We ran PET-MAD, harmonic, at constant volume, on a structure that the potential relaxed and DFT didn't on ScGaHfO5 (space group P2/m) and found that its harmonic heat capacity at 298 K by a learned potential is 150.4 J/(mol K).

When TmAgPb (space group P-62m) is calculated with DFT-r2SCAN (remark: 4f levels left out), the distance to the convex hull is 22 meV atom⁻¹, the DOS(EF) is 0.12 per eV per atom, the bare linear specific-heat coefficient γb is 0.87 mJ/(mol K²), the volumetric mass density is 11.25 g/cm³ and the spin-orbit-corrected formation energy per atom is -0.446 eV atom⁻¹.

When Tl2CrCl6 (space group Fm-3m) is calculated with r2SCAN+U+rVV10, the distance to the convex hull is 81 meV atom⁻¹, the DOS(EF) is 0.39 per eV per atom, the bare linear specific-heat coefficient γb is 8.37 mJ/(mol K²), the volumetric mass density is 5.21 g/cm³ and the spin-orbit-corrected formation energy per atom is -1.119 eV atom⁻¹.

When Ca2Pt (space group P-62m) is calculated with DFT-r2SCAN, the distance to the convex hull is 20 meV atom⁻¹, the cohesive energy per atom is 4.08 eV atom⁻¹, the DOS(EF) is 0.38 per eV per atom, the bare linear specific-heat coefficient γb is 2.70 mJ/(mol K²), the volumetric mass density is 5.92 g/cm³ and the spin-orbit-corrected formation energy per atom is -0.765 eV atom⁻¹.

We ran DFT-r2SCAN on Y4InN2S (space group P-6m2) and found that its distance to the convex hull is 63 meV atom⁻¹, its cohesive energy per atom is 5.57 eV atom⁻¹, its DOS(EF) is 0.41 per eV per atom, its bare linear specific-heat coefficient γb is 7.84 mJ/(mol K²) and its volumetric mass density is 5.62 g/cm³.

When RbYO2 (space group R-3m) is calculated with DFT-PBEsol, the third-law entropy at 298.15 K is 106.44 J/(mol K).

We ran DFT-r2SCAN on Nb6C2N (space group P-3m1) and found that its distance to the convex hull is 5 meV atom⁻¹, its cohesive energy per atom is 7.25 eV atom⁻¹, its DOS(EF) is 0.34 per eV per atom, its bare linear specific-heat coefficient γb is 7.20 mJ/(mol K²) and its volumetric mass density is 7.93 g/cm³.

We ran PET-OMAD-S (machine-learned potential) on anatase (TiO2) and found that its directionally averaged linear coefficient of thermal expansion (CTE) at 300 K is 6.037 ppm/°C, its average Grüneisen parameter at 300 K is 1.190, its Cp(300 K) is 56.61 J/(mol K) and its third-law entropy at 298.15 K is 52.35 J/(mol K). When it is measured, the linear thermal expansion coefficient is 10.2 10⁻⁶/K (anatase, polycrystal), the heat capacity is 55.3 J/(mol K) (anatase, 298.15 K) and the standard entropy is 50 J/(mol K) (anatase, 298.15 K). When TiO2 (rutile, P42/mnm) is measured, the Grüneisen parameter is 1.72 (298 K, thermal, from Hill average bulk modulus, ultrasonic pulse).

When Cr2Fe5Ni (space group I4/mmm) is calculated with PBEsol+DMFT, the Sommerfeld parameter γ is 81.04 mJ/(mol K²).

We ran DFT-r2SCAN on C40 CrSi2 and found that its third-law entropy at 298.15 K is 50.64 J/(mol K). As measured, it has a standard entropy of 58.6 J/(mol K) (298 K).

When Ta2Rh5Ge (space group Pbam) is calculated with DFT-r2SCAN, the distance to the convex hull is 13 meV atom⁻¹, the cohesive energy per atom is 6.49 eV atom⁻¹, the DOS(EF) is 0.66 per eV per atom, the bare linear specific-heat coefficient γb is 12.40 mJ/(mol K²), the volumetric mass density is 13.48 g/cm³ and the spin-orbit-corrected formation energy per atom is -0.622 eV atom⁻¹.

When Cu5Zn7 (space group C2/m) is calculated with DFT-r2SCAN, the distance to the convex hull is 48 meV atom⁻¹, the cohesive energy per atom is 2.55 eV atom⁻¹, the DOS(EF) is 0.25 per eV per atom, the bare linear specific-heat coefficient γb is 7.2 mJ/(mol K²) and the volumetric mass density is 8.44 g/cm³.

When TiNb2Ge6 (space group C222) is calculated with DFT-r2SCAN, the distance to the convex hull is 10 meV atom⁻¹, the cohesive energy per atom is 4.90 eV atom⁻¹, the DOS(EF) is 0.23 per eV per atom, the bare linear specific-heat coefficient γb is 4.95 mJ/(mol K²) and the volumetric mass density is 7.71 g/cm³.

When Ti2VS2Se4 (space group P3m1) is calculated with PBEsol+DMFT, the Sommerfeld parameter γ is 17.559 mJ/(mol K²).

We ran PBEsol+DMFT on LaY2Co2B2N3 (space group I4/mmm) and found that its Sommerfeld parameter γ is 5.46 mJ/(mol K²).

We ran r2SCAN+DMFT at 600 K with a fixed double counting on CoSi (space group C2/m) and found that its magnetic-ion PDOS normalized to the total DOS at the poorer DMFT gap edge (0 when the gap is absent or determined by a wide band) is 0.00 % and its electronic heat capacity coefficient by DMFT is 2.4 mJ/(mol K²). As measured, CoSi (B20, P213) has a Sommerfeld coefficient of 1.1 mJ/(mol K²).

When V6PtAl (space group Pm-3) is calculated with PBEsol+DMFT, the Sommerfeld parameter γ is 37.784 mJ/(mol K²).

We ran DFT-r2SCAN on BaMg2Ga2N4 (space group Cm) and found that its phonon entropy at 50 K is 10.8 J/(mol K), its phonon entropy at 100 K is 42.3 J/(mol K), its phonon entropy at 200 K is 114.3 J/(mol K), its phonon entropy at 298 K is 176.4 J/(mol K), its phonon entropy at 600 K is 311.4 J/(mol K) and its phonon entropy at 1000 K is 421.2 J/(mol K).

When PdV2S5 (space group C2/m) is calculated with DFT-r2SCAN, the distance to the convex hull is 74 meV atom⁻¹, the cohesive energy per atom is 4.36 eV atom⁻¹, the DOS(EF) is 0.19 per eV per atom, the bare linear specific-heat coefficient γb is 3.60 mJ/(mol K²) and the volumetric mass density is 4.35 g/cm³.

We ran r2SCAN, harmonic, at constant volume on Sc5Ti3N8 (space group R-3m) (element: Ti) and found that its harmonic vibrational heat capacity at 298 K calculated with r2SCAN is 294 J/(mol K).

We ran DFT-r2SCAN on SnO(SO4) (space group C2/c) and found that its heat capacity Cv at 50 K is 21.0 J/(mol K), its heat capacity Cv at 100 K is 51.1 J/(mol K), its heat capacity Cv at 200 K is 89.6 J/(mol K), its heat capacity Cv at 298 K is 114.1 J/(mol K), its heat capacity Cv at 600 K is 150.5 J/(mol K) and its heat capacity Cv at 1000 K is 164.5 J/(mol K).

When γ-Sr2GeSe4 is calculated with r2SCAN+rVV10, the phonon entropy at 50 K is 46.2 J/(mol K), the phonon entropy at 100 K is 116.9 J/(mol K), the phonon entropy at 200 K is 217.0 J/(mol K), the phonon entropy at 298 K is 282.1 J/(mol K), the phonon entropy at 600 K is 401.8 J/(mol K) and the phonon entropy at 1000 K is 490.0 J/(mol K).

When Co3Rh4O12 (space group Im-3) is calculated with r2SCAN+U, the distance to the convex hull is 123 meV atom⁻¹, the DOS(EF) is 0.25 per eV per atom, the bare linear specific-heat coefficient γb is 11.2 mJ/(mol K²) and the volumetric mass density is 6.55 g/cm³.

When ordered NiGe0.25Si0.75 (space group P21/m) is calculated with DFT-r2SCAN, the phonon entropy at 50 K is 2.2 J/(mol K), the phonon entropy at 100 K is 11.4 J/(mol K), the phonon entropy at 200 K is 32.6 J/(mol K), the phonon entropy at 298 K is 49.2 J/(mol K), the phonon entropy at 600 K is 81.8 J/(mol K) and the phonon entropy at 1000 K is 106.8 J/(mol K).

When UCm4O10 (space group I4/m) is calculated with DFT-r2SCAN, the distance to the convex hull is 0.0 meV atom⁻¹, the cohesive energy per atom is 6.63 eV atom⁻¹, the DOS(EF) is 0.26 per eV per atom, the bare linear specific-heat coefficient γb is 0.75 ×10⁻⁴ k_B/K per atom, the volumetric mass density is 11.59 g/cm³ and the net magnetisation is 26 μB per formula unit.

We ran PBEsol+DMFT on Mo5S6 (space group P-31c) and found that its Sommerfeld parameter γ is 18.50 mJ/(mol K²).

We ran DFT-r2SCAN on Ti2MnRh5 (space group Pbam) and found that its distance to the convex hull is 21 meV atom⁻¹, its cohesive energy per atom is 5.67 eV atom⁻¹, its DOS(EF) is 0.59 per eV per atom, its bare linear specific-heat coefficient γb is 11.12 mJ/(mol K²) and its volumetric mass density is 9.83 g/cm³.

We ran DFT-r2SCAN on Sr4Au9Ga13 (space group P-6m2) and found that its distance to the convex hull is 6 meV atom⁻¹, its cohesive energy per atom is 3.41 eV atom⁻¹, its DOS(EF) is 0.36 per eV per atom, its bare linear specific-heat coefficient γb is 21.8 mJ/(mol K²), its volumetric mass density is 9.53 g/cm³ and its spin-orbit-corrected formation energy per atom is -0.548 eV atom⁻¹.

We ran PBEsol+DMFT on CrIr5As (space group P4/mmm) (using the CrPt5As cell parameters) and found that its Sommerfeld parameter γ is 14.693 mJ/(mol K²).

We ran DFT-r2SCAN on Mn2Fe(CN)6 (space group P-31m) and found that its heat capacity Cv at 50 K is 39 J/(mol K), its heat capacity Cv at 100 K is 110 J/(mol K), its heat capacity Cv at 200 K is 206 J/(mol K), its heat capacity Cv at 298 K is 255 J/(mol K), its heat capacity Cv at 600 K is 312 J/(mol K) and its heat capacity Cv at 1000 K is 342 J/(mol K).

We ran DFT-r2SCAN on CoPt4 (space group I4/m) and found that its distance to the convex hull is 38 meV atom⁻¹, its cohesive energy per atom is 5.57 eV atom⁻¹, its DOS(EF) is 0.89 per eV per atom, its bare linear specific-heat coefficient γb is 10.55 mJ/(mol K²), its volumetric mass density is 19 g/cm³ and its spin-orbit-corrected formation energy per atom is -0.067 eV atom⁻¹.

We ran PBEsol+DMFT at 600 K with a fixed double counting on ZrNi3P2 (space group C2/m) and found that its magnetic-ion PDOS normalized to the total DOS at the poorer DMFT gap edge (0 when the gap is absent or determined by a wide band) is 0.00 % and its electronic heat capacity coefficient by DMFT is 8.10 mJ/(mol K²).